First-principles data

When CuAlGeTe4 (I-4) is calculated with r2SCAN+rVV10 and r2SCAN, the square of the largest thickness-shear coupling factor k is 0.6 %, the largest effective e31 of a substrate-clamped film is 0.18 C/m² and the maximum thin-film energy harvesting figure of merit is 0.25 GPa.

We ran r2SCAN+U and HSE06 on Co5FeS8 (F-43m) and found that its square of the largest thickness-shear coupling factor k is 0.7 %, its largest effective e31 of a substrate-clamped film is 0.23 C/m² and its maximum thin-film energy harvesting figure of merit is 0.48 GPa.

We ran DFT-r2SCAN on Pb3TiO5 (P21) and found that its square of the largest thickness-shear coupling factor k is 2.6 %, its largest effective e31 of a substrate-clamped film is 0.20 C/m² and its maximum thin-film energy harvesting figure of merit is 0.3 GPa.

We ran DFT-r2SCAN on tetragonal SiS2 and found that its square of the largest thickness-shear coupling factor k is 0.5 %, its largest effective e31 of a substrate-clamped film is 0.16 C/m² and its maximum thin-film energy harvesting figure of merit is 0.4 GPa.

When beta-Cu2HgI4 is calculated with r2SCAN+rVV10 and r2SCAN, the square of the largest thickness-shear coupling factor k is 6.0 %, the largest effective e31 of a substrate-clamped film is 0.26 C/m² and the maximum thin-film energy harvesting figure of merit is 0.79 GPa.

We ran DFT-r2SCAN on Sn3GeO5 (P21) and found that its square of the largest thickness-shear coupling factor k is 5.2 %, its largest effective e31 of a substrate-clamped film is 0.85 C/m² and its maximum thin-film energy harvesting figure of merit is 1.9 GPa.

When AgGaSnSe4 (I-4) is calculated with r2SCAN+rVV10 and r2SCAN, the square of the largest thickness-shear coupling factor k is 1.3 %, the largest effective e31 of a substrate-clamped film is 0.17 C/m² and the maximum thin-film energy harvesting figure of merit is 0.33 GPa.

We ran r2SCAN+U and HSE06 on ZnMnO2 (I-42d) and found that its square of the largest thickness-shear coupling factor k is 13.1 %, its largest effective e31 of a substrate-clamped film is 0.88 C/m² and its maximum thin-film energy harvesting figure of merit is 9.9 GPa.